Calculated properties

compound	symmetry	functional	remark	result
C8H18N2Se4	C2/m	SevenNet-l3i5+D3(BJ) (machine-learned potential)	doubtful: it relaxed to a cell whose proportions differ from the given one's by over 8%	unit-cell volume 713.4 Å³; number of formula units Z 2; volume per atom 11.15 Å³
MgZn4HgO6 (magnesium zinc mercury oxide)	C2	PBEsol+D3(BJ)	-	unit-cell volume 246.9 Å³; number of atoms in the cell 24